Calculated properties

Calculations on a Bi vacancy (Vac_Bi) in orthorhombic Ca2BiVO6 [Cmc21] with r2SCAN with HSE06 band edges yield a PL FWHM (300 K, electron capture, initial charge -2) of 0.56 eV.

With r2SCAN with HSE06 band edges, we obtain for an As vacancy (VAs) in trigonal CaZn2As2 [P-3m1] an emission bandwidth at room temperature for hole capture by a center of charge 0 of 0.29 eV.

Calculations on C on the As site (CAs) in rhombohedral Ca8AsP3I4 [R-3m] with r2SCAN+rVV10 with HSE06 band edges yield a PL FWHM (300 K, electron capture, initial charge 0) of 0.37 eV.

Calculations on Ta on Si's site in Sr3Ta6Si4O26 [P-62m] with r2SCAN with HSE06 band edges (remark: further charges may be stable) yield an emission bandwidth at room temperature for hole capture by a center of charge 0 of 0.85 eV.